NbCoAl$_{2}$ in P4/mmm | r2SCAN with spin–orbit coupling | Co orbital moment for magnetization along the c axis: 0.019 μB
Zr$_{3}$Fe$_{3}$GaGe$_{2}$ in P$\bar{6}$2m | r2SCAN with spin–orbit coupling | orbital magnetic moment of zirconium with spins along the a axis: -0.001 μB | orbital magnetic moment of iron with spins along the a axis: 0.068 μB | μ$_{orb}$ of Fe (spins ∥ [120]): 0.067 μB
CoIr5Ga4 in P4/mmm | r2SCAN with spin–orbit coupling | Co orbital moment for magnetization along the c axis: 0.030 μB | orbital magnetic moment of cobalt with spins along the a axis: 0.067 μB
Nb$_{2}$Cr$_{2}$C$_{3}$ in C2/m | r2SCAN with spin–orbit coupling | Nb orbital magnetic moment (spin quantization axis along [0.18 0 1]): -0.004 μB
LaTa$_{2}$Fe$_{9}$ in R$\bar{3}$m | r2SCAN with spin–orbit coupling | Ta orbital moment for magnetization along the c axis: -0.046 μB | orbital magnetic moment of tantalum with spins along the a axis: -0.046 μB
CrNiRuAl in F$\bar{4}$3m | r2SCAN with spin–orbit coupling | orbital magnetic moment of chromium with spins along the a axis: -0.012 μB | orbital magnetic moment of nickel with spins along the a axis: 0.028 μB | orbital magnetic moment of ruthenium with spins along the a axis: 0.022 μB
Na$_{5}$NiO$_{2}$(CO$_{3}$) in Pmm2 | r2SCAN with spin–orbit coupling | orbital magnetic moment of nickel with spins along the a axis: 0.046 μB | Ni orbital moment for magnetization along the c axis: 0.059 μB
Li$_{3}$GdAs$_{2}$ in P$\bar{3}$m1 | r2SCAN with spin–orbit coupling | orbital magnetic moment of gadolinium with spins along the a axis: 0.013 μB
Nb$_{4}$FeCo in I422 | r2SCAN with spin–orbit coupling | Fe orbital moment for magnetization along the c axis: 0.065 μB | Co orbital moment for magnetization along the c axis: 0.068 μB | orbital magnetic moment of iron with spins along the a axis: 0.044 μB | orbital magnetic moment of cobalt with spins along the a axis: 0.051 μB
Ir$_{2}$FeGa in Fm$\bar{3}$m | r2SCAN with spin–orbit coupling | orbital magnetic moment of iridium with spins along the a axis: 0.051 μB | orbital magnetic moment of iron with spins along the a axis: 0.048 μB
Na$_{8}$VP$_{4}$ in Fd$\bar{3}$m | r2SCAN with spin–orbit coupling | orbital magnetic moment of vanadium with spins along the a axis: -0.024 μB
Ti$_{2}$V$_{2}$Ru in I4/mmm | r2SCAN with spin–orbit coupling | V orbital moment for magnetization along the c axis: -0.018 μB | μ$_{orb}$ of V (spins ∥ [1 $\bar{1}$ 0]): -0.016 μB
NaMn$_{2}$VF$_{8}$ in Cmmm | r2SCAN with spin–orbit coupling | V orbital moment for magnetization along the c axis: -0.044 μB | orbital magnetic moment of vanadium with spins along the a axis: -0.042 μB
ScTaCo$_{4}$ in F$\bar{4}$3m | r2SCAN with spin–orbit coupling | orbital magnetic moment of scandium with spins along the a axis: -0.019 μB | orbital magnetic moment of cobalt with spins along the a axis: 0.081 μB
ScCo4Ga3 in P4/mmm | r2SCAN with spin–orbit coupling | Co orbital moment for magnetization along the c axis: 0.029 μB
CrFeB in Ima2 | r2SCAN with spin–orbit coupling | Fe orbital moment for magnetization along the b axis: 0.031 μB